Computed values

r²SCAN run on CsRbCdH4 (#63) finished: EFG Vzz (Cs) = -5.50 ×10²¹ V/m², cesium electric field gradient (EFG) asymmetry parameter = 0.53, Cs quadrupolar coupling magnitude = 0.456 MHz, frequency of the uppermost Cs NQR line = 0.095 MHz, EFG Vzz (Rb) = -1.36 ×10²¹ V/m², rubidium electric field gradient (EFG) asymmetry parameter = 0.87